formula & space group & case & method & remark & result \\
\hline
NaP2N3H2 & P31m & - & hybrid DFT (HSE06) & - & net magnetization 0.00 μ_B/atom \\
MoPoCl2 & Cm & - & r2SCAN+U+rVV10 & - & theoretical density 5.51 g/cc \\
Be3MnTe4 & I-42m & - & hybrid DFT (HSE06) & - & band gap narrowing due to parallel spin alignment (HSE06) 0.51 eV; HSE06 electronic gap with all magnetic moments aligned parallel 1.97 eV \\
Na2InPb & Pmmm & - & r2SCAN+rVV10 & - & transparency bandwidth above the lowest plasmon energy 0.00 eV; width of the hyperbolic energy window 0.52 eV; C* value in CIELAB colour space 8; lightness in CIE L*a*b* colour space 87; a* (CIE 1976 L*a*b*) -1; CIELAB b* -8 \\
SrPbZr2O6 & Pmm2 & - & HSE06@PBE & doubtful: the step to a band edge, which was taken from another method's bands, may not hold here & theoretical band-gap energy 4.73 eV \\
breithauptite (nickel antimonide) & - & at 5 gigapascals & DFT (PBEsol) & - & frequency of the lowest Γ-point optical mode (negative values denote imaginary frequencies) 146.5 cm-1; ρph(300 K) in the ab plane 7.066 μΩ cm; ρc (phonon-limited, 300 K) 9.215 μΩ cm; λ 0.263; electron MFP at 300 K 13.64 nm \\
ordered Ga0.5Al0.5P & P-4m2 & - & GFN1-xTB (tight binding) & - & average volume per atom 21.9 Å³/atom \\
NaBeFeO3 & Cc & - & r2SCAN+U & - & theoretical density 3.52 g/cc; energy above the lowest-energy combination of other phases 61 meV/atom \\